Computed values

Pt2SnVSe8 (C2/m, monoclinic), two-dimensional crystal, 1 layer
functional: PBEsol+DMFT
Sommerfeld constant: 20.89 mJ/(mol K²)

SrPd8Zn4 (I4/mmm)
functional: r²SCAN
E above hull: 46 meV per atom
cohesive energy: 3.63 eV atom⁻¹
DOS(E_F): 0.32 per eV per atom
bare linear specific-heat coefficient γ_b: 9.9 mJ/(mol K²)
calculated density: 9.70 g/cm3

TiCuBi (Pmma)
functional: r2SCAN+rVV10
E above hull: 83 meV per atom
cohesive energy: 3.96 eV atom⁻¹
DOS(E_F): 0.53 per eV per atom
bare linear specific-heat coefficient γ_b: 3.75 mJ/(mol K²)
calculated density: 8.57 g/cm3
formation energy with SOC: -0.076 eV atom⁻¹

PtRu2La5 (I4/mcm, tetragonal)
functional: r²SCAN
E above hull: 46 meV per atom
cohesive energy: 5.25 eV atom⁻¹
DOS(E_F): 0.68 per eV per atom
bare linear specific-heat coefficient γ_b: 12.88 mJ/(mol K²)
calculated density: 8.54 g/cm3
formation energy with SOC: -0.504 eV atom⁻¹

CrW2V (Fm-3m, cubic)
functional: r²SCAN
E above hull: 92 meV per atom
cohesive energy: 6.00 eV atom⁻¹
DOS(E_F): 0.48 per eV per atom
bare linear specific-heat coefficient γ_b: 4.52 mJ/(mol K²)
calculated density: 13.95 g/cm3
formation energy with SOC: 0.027 eV atom⁻¹

GaCdRb2Sb2 (Ibam, orthorhombic)
functional: r2SCAN+rVV10
E above hull: 26 meV per atom
cohesive energy: 2.39 eV atom⁻¹
DOS(E_F): 0.11 per eV per atom
bare linear specific-heat coefficient γ_b: 1.50 mJ/(mol K²)
calculated density: 4.93 g/cm3
formation energy with SOC: -0.454 eV atom⁻¹

LaKSiS4 (P2_1, monoclinic)
functional: r2SCAN+rVV10
vib. entropy (50 K): 27.3 J/(mol K)
vib. entropy (100 K): 77.7 J/(mol K)
vib. entropy (200 K): 159.6 J/(mol K)
vib. entropy (298 K): 217.7 J/(mol K)
vib. entropy (600 K): 331.8 J/(mol K)
vib. entropy (1000 K): 419.3 J/(mol K)

ordered RbMg0.5Zn1.5F6 (R-3m, rhombohedral)
functional: r²SCAN
E above hull: 14 meV per atom
cohesive energy: 3.65 eV atom⁻¹
DOS(E_F): 0.27 per eV per atom
bare linear specific-heat coefficient γ_b: 5.67 mJ/(mol K²)
calculated density: 3.87 g/cm3

PtCoSb6 (C2/m, monoclinic)
functional: r2SCAN+rVV10
E above hull: 51 meV per atom
cohesive energy: 3.71 eV atom⁻¹
DOS(E_F): 0.41 per eV per atom
bare linear specific-heat coefficient γ_b: 7.76 mJ/(mol K²)
calculated density: 8.26 g/cm3
formation energy with SOC: -0.215 eV atom⁻¹

In5Ni3Zn2Li5O15 (Imm2, orthorhombic)
functional: a learned potential, quasi-harmonic to first order, at constant pressure, without any electrons' part, on a structure that the potential relaxed and DFT didn't
constant-pressure heat capacity at room temperature from a machine-learning potential: 615 J/(mol K)

TiCo2Si (Fm-3m, cubic)
functional: r²SCAN
E above hull: 0.0 meV per atom
cohesive energy: 5.39 eV atom⁻¹
DOS(E_F): 0.20 per eV per atom
bare linear specific-heat coefficient γ_b: 1.88 mJ/(mol K²)
calculated density: 6.90 g/cm3

SnMg14Y (Amm2, orthorhombic)
functional: r²SCAN
E above hull: 69 meV per atom
cohesive energy: 2.02 eV atom⁻¹
DOS(E_F): 0.42 per eV per atom
bare linear specific-heat coefficient γ_b: 16.0 mJ/(mol K²)
calculated density: 2.45 g/cm3
formation energy with SOC: -0.058 eV atom⁻¹